DFT results

At the r²SCAN level, Nb4SiTe4 [Pbam] (wavelength: 633, thickness: 10) shows a planar-surface αs of 59 %, a T_vis (daylight, 10 nm thick film) of 40 %, a width of the photon-energy range with indefinite permittivity of 0.19 eV, a 633 nm reflectivity contrast between light polarizations of 12 points, a ⟨σ_abs⟩/V over the 400–700 nm band for a small sphere in H₂O of 11.9 μm² per μm³ and a ⟨σ_abs⟩/V over the 700–1350 nm band for a small sphere in H₂O of 3.5 μm² per μm³.

According to r²SCAN, tetragonal Mo2ThSi2C [P4/mmm, no. 123] has a planar-surface αs of 45 %, a −ε1/ε2 at 800 nm of 0.00, a R at 800 nm of 58 %, a T_vis (daylight, 10 nm thick film) of 26 % and a 800 nm reflectivity contrast between light polarizations of 7 points.

According to r²SCAN, tetragonal Sn2PbBa [P4/mmm, no. 123] has a planar-surface αs of 21 %, a −ε1/ε2 at 532 nm of 1.50, a R at 532 nm of 78 %, a T_vis (daylight, 10 nm thick film) of 22 % and a 532 nm reflectivity contrast between light polarizations of 1 points.

At the r2SCAN+rVV10 level, diyttrium carbide electride [R-3m, no. 166] shows a planar-surface αs of 62 %, a −ε1/ε2 at 633 nm of 0.00, a R at 633 nm of 39 % and a 633 nm reflectivity contrast between light polarizations of 6 points.

At the r²SCAN level, hexagonal Pt2CaB [P6_222, no. 180] shows a planar-surface αs of 44 %, a −ε1/ε2 at 633 nm of 0.00, a R at 633 nm of 54 % and a T_vis (daylight, 10 nm thick film) of 25 %.

According to r²SCAN, cubic SnCu4Zr [F-43m, no. 216] has a planar-surface αs of 34 %, a −ε1/ε2 at 633 nm of 0.49, a R at 633 nm of 69 % and a daylight transmission through a film of thickness 10 nm of 19 %.

At the r²SCAN level, hexagonal Al2LuB6 [P6/mmm, no. 191] shows a planar-surface αs of 46 %, a −ε1/ε2 at 633 nm of 0.32 and a R at 633 nm of 51 %.

At the r2SCAN+rVV10 level, orthorhombic Th2KSe6 [Immm, no. 71] shows a planar-surface αs of 63 %, a −ε1/ε2 at 633 nm of 0.00, a R at 633 nm of 34 % and a 633 nm reflectivity contrast between light polarizations of 38 points.

According to r²SCAN, 3R-tantalum carbosulfide [R-3m, no. 166] has a planar-surface αs of 62 %, a −ε1/ε2 at 633 nm of 0.00, a R at 633 nm of 38 % and a T_vis (daylight, 10 nm thick film) of 33 %.

According to r²SCAN, tetragonal In10Ca3Sb2Te [P4/mmm, no. 123] has a planar-surface αs of 23 %, a −ε1/ε2 at 532 nm of 1.26, a R at 532 nm of 77 %, a T_vis (daylight, 10 nm thick film) of 17 %, a 532 nm reflectivity contrast between light polarizations of 7 points and a ratio of the two largest principal plasma energies (smaller/larger) of 1.

At the r²SCAN level, orthorhombic CdCaLi [Imm2, no. 44] shows a planar-surface αs of 23 %, a −ε1/ε2 at 633 nm of 2.12, a R at 633 nm of 81 %, a T_vis (daylight, 10 nm thick film) of 52 %, a 633 nm reflectivity contrast between light polarizations of 6 points and a ratio of the two largest principal plasma energies (smaller/larger) of 0.92.

At the r2SCAN+rVV10 level, Ba2Sb [I4/mmm] shows a planar-surface αs of 68 %, a −ε1/ε2 at 1550 nm of 0.00, a R at 1550 nm of 38 %, a T_vis (daylight, 10 nm thick film) of 40 %, a 1550 nm reflectivity contrast between light polarizations of 4 points and a ratio of the two largest principal plasma energies (smaller/larger) of 1.

According to r²SCAN, cubic Pt3NiSc4 [Im-3m, no. 229] has a planar-surface αs of 37 %, a −ε1/ε2 at 800 nm of 1.06, a R at 800 nm of 68 % and a T_vis (daylight, 10 nm thick film) of 51 %.

According to r²SCAN, Mg5Hg3Sb [P63/mcm] has a planar-surface αs of 19 %, a −ε1/ε2 at 300 nm of 1.97, a R at 300 nm of 74 %, a T_vis (daylight, 10 nm thick film) of 18 %, a 300 nm reflectivity contrast between light polarizations of 5 points and a ratio of the two largest principal plasma energies (smaller/larger) of 0.73.

At the r²SCAN level, hexagonal Pt2ZrCaAs2 [P6_3/mmc, no. 194] shows a planar-surface αs of 57 %, a −ε1/ε2 at 633 nm of 0.00, a R at 633 nm of 36 %, a T_vis (daylight, 10 nm thick film) of 41 %, a 633 nm reflectivity contrast between light polarizations of 7 points and a ratio of the two largest principal plasma energies (smaller/larger) of 0.92.

According to r²SCAN, orthorhombic AlZnCa [Pnma, no. 62] has a planar-surface αs of 39 %, a −ε1/ε2 at 250 nm of 0.60, a R at 250 nm of 48 %, a T_vis (daylight, 10 nm thick film) of 20 % and a 250 nm reflectivity contrast between light polarizations of 14 points.